Computed values

- pyrophanite (MnTiO$_3$), gap: HSE06, wavelength: 589, thickness: 500: r²SCAN+U with independent particles and HSE06's gap spread of the onset of absorption between polarisations 0.00 eV, absorption coefficient at 589 nm 0.00 per μm, limiting solar efficiency of a film 500 nm thick 0.7 %, electronic permittivity by independent particles 5.05, Abbe number 15.1
- Ag2CuAsO4 in P1: r²SCAN with independent particles and HSE06's gap spread of the onset of absorption between polarisations 0.08 eV, electronic permittivity by independent particles 5.56, limiting solar efficiency of a film 500 nm thick 16.1 %, absorption coefficient at 589 nm 15.75 per μm
- DyTaN$_2$S in P3m1: r²SCAN with independent particles and G0W0's gap spread of the onset of absorption between polarisations 0.11 eV, electronic permittivity by independent particles 8.07, limiting solar efficiency of a film 500 nm thick 7.4 %, absorption coefficient at 589 nm 0.00 per μm
- cubic Sc2O3 in Ia-3, gap: HSE06, wavelength: 589, thickness: 500: r²SCAN with independent particles and HSE06's gap spread of the onset of absorption between polarisations 0.00 eV, absorption coefficient at 589 nm 0.00 per μm, limiting solar efficiency of a film 500 nm thick 0.0 %, electronic permittivity by independent particles 3.91, Abbe number 41.5; vs experiment: electronic permittivity = 4 (from n squared)